Within r2SCAN meta-GGA, SrCu2GaF8 (space group P-1) is found to have a distance to the convex hull of 103 meV atom⁻¹, an E_coh per atom of 4.25 eV/atom, a DOS(EF) of 0.52 per eV per atom, a bare electronic specific heat coefficient γ of 14.6 mJ/(mol K²) and a density of 4.53 g/cm³.